Simulation summary

Crystal, Symmetry, System, Theory, Cell volume per atom [Å3/atom]
Y2RuNiZn, Imm2, -2% biaxial strain in the (001) plane, MACE-MPA-0 (machine-learned potential), 19.2